Calculated properties

compound  symmetry  method  result
CaGeO5Zr  P-1  r2SCAN  elastic constant (C24) 21.3 GPa; elastic constant (C25) 9.9 GPa; elastic constant (C26) -20.1 GPa; elastic constant (C34) -15.0 GPa; elastic constant (C35) 5.2 GPa; elastic constant (C36) -5.8 GPa
C4H4O6Pb  P212121  r²SCAN+rVV10  elastic constant (C11) 93.9 GPa; elastic constant (C12) 32.6 GPa; elastic constant (C13) 35.5 GPa; elastic constant (C22) 48.7 GPa; elastic constant (C23) 21.0 GPa; elastic constant (C33) 49.3 GPa
Al2As4Ca3  C2/c  r2SCAN  elastic constant (C46) -5.3 GPa
CuS3ScSr  P21/m  r2SCAN  elastic constant (C44) 37.1 GPa; elastic constant (C55) 35.3 GPa; elastic constant (C66) 49.3 GPa; elastic constant (C15) -7.1 GPa; elastic constant (C25) -0.5 GPa; elastic constant (C35) 4.7 GPa
MoRu5  Cm  r2SCAN  elastic constant (C44) 174 GPa; elastic constant (C55) 197 GPa; elastic constant (C66) 179 GPa; elastic constant (C15) -24.0 GPa; elastic constant (C25) 6.0 GPa; elastic constant (C35) -5.8 GPa
B4CrHo  Pbam  r2SCAN  elastic constant (C11) 526 GPa; elastic constant (C12) 68.7 GPa; elastic constant (C13) 71.7 GPa; elastic constant (C22) 522 GPa; elastic constant (C23) 77.2 GPa; elastic constant (C33) 408 GPa
F4InSb  P21/c  r²SCAN+rVV10  elastic constant (C44) 6.4 GPa; elastic constant (C55) 7.9 GPa; elastic constant (C66) 3.7 GPa; elastic constant (C15) -2.0 GPa; elastic constant (C25) -6.5 GPa; elastic constant (C35) 1.3 GPa
B2PrRu2  Fddd  r2SCAN  elastic constant (C11) 238 GPa; elastic constant (C12) 149 GPa; elastic constant (C13) 163 GPa; elastic constant (C22) 314 GPa; elastic constant (C23) 106 GPa; elastic constant (C33) 259 GPa